Simulation summary

Compound; Space group; Functional; Alloy formation enthalpy from the Pm parent compounds In₃GaPAs₃ and Al₃GaPAs₃ [meV per atom]
AlIn₂GaPAs₃; Pm, #6; PET-OMat-S (machine-learned potential); 6.372